First-principles data

## NbTaTi2C3 in Cm, 1:1 superlattice
DFT-r2SCAN results
mean distance from Nb to its 4 nearest neighbours: 2.175 Å
mean distance from Ta to its 4 nearest neighbours: 2.163 Å